Computed values

r²SCAN gives Nb6CuGa (Pm-3) a unit cell volume (Z = 1) of 135.2 Å³.

r²SCAN+rVV10 gives CsGaCl4 (Pnma) a unit cell volume (Z = 4) of 752.9 Å³.

r²SCAN gives lithium thallium gallium telluride (Li2TlGaTe4) (I-4) a unit cell volume (Z = 2) of 516.0 Å³.

r²SCAN predicts that silver bismuth oxide (AgBiO2) (R-3m) has a unit cell volume (hexagonal axes, Z = 3) of 220.4 Å³ and a volume per atom of 18.37 Å³.

r²SCAN gives germanium dioxide (GeO2) (C2221) a unit cell volume (24 atoms) of 388.6 Å³.

r²SCAN gives copper palladium fluoride (CuPd2F6) (P21/c) a unit cell volume of 236.9 Å³ and a number of atoms in the cell of 18.

optB86b-vdW predicts that intermetallic Mg2Ga (P63/mmc) has a unit cell volume (Z = 2) of 122.7 Å³.

PW91 gives sinoite (disilicon dinitride oxide) a unit cell volume of 242.6 Å³ and a number of formula units Z of 4.

revTPSS predicts that inverse Heusler Fe2CoGa has a unit cell volume of 179.8 Å³ and a number of formula units Z of 4.

r²SCAN+rVV10 gives cesium hafnium iodide (Cs2HfI6) (P-3m1) a unit cell volume of 385.3 Å³, a number of formula units Z of 1 and a volume per atom of 42.81 Å³.

MACE-MPA-0+D3(BJ) (machine-learned potential) predicts that arsenic trioxide (As2O3) (P21) has a unit cell volume (20 atoms) of 341.8 Å³ and a volume per atom of 17.09 Å³.

r²SCAN gives Sc5Sb4Se (Immm) a unit cell volume of 489.0 Å³, a number of atoms in the cell of 20 and a volume per atom of 24.45 Å³.

SOGGA11 gives intermetallic Nb6Mo5Ti (Immm) a unit cell volume of 398.8 Å³, a number of formula units Z of 2 and a volume per atom of 16.61 Å³.

DFT-LDA predicts that lead zinc telluride (PbZnTe2) (P3m1) has a unit cell volume of 277.5 Å³ and a number of atoms in the cell of 8.

RPBE predicts that CsScBr2Cl (P4/mmm) has a unit cell volume (Z = 1) of 169.1 Å³.

r²SCAN gives intermetallic ReFe15Pt40 (P1) a unit cell volume of 822.6 Å³ and a number of formula units Z of 1.